{"compound": "orthorhombic intermetallic BaAu", "space_group": "Pnma", "method": "linear response in PBEsol", "λ": 0.33}
{"compound": "trigonal lithium beryllium phosphide LiBe2P2", "space_group": "P-3m1", "method": "linear response in PBEsol", "λ": 0.70}
{"compound": "cubic intermetallic Mg3Ga", "space_group": "Pm-3m", "method": "linear response in PBEsol", "λ": 0.47}
{"compound": "RhZnSb", "space_group": "F-43m", "method": "linear response in PBEsol", "λ": 0.92}
{"compound": "cubic lithium zinc silicide LiZnSi", "space_group": "F-43m", "method": "linear response in PBEsol", "λ": 0.48}
{"compound": "hexagonal intermetallic ThCd2", "space_group": "P6/mmm", "method": "linear response in PBEsol", "λ": 0.58}
{"compound": "cubic lanthanum thallium oxide La3TlO", "space_group": "Pm-3m", "method": "linear response in PBEsol", "λ": 0.35}
{"compound": "rhombohedral intermetallic Zr2Nb3Mo", "space_group": "R-3m", "method": "linear response in PBEsol", "λ": 0.84}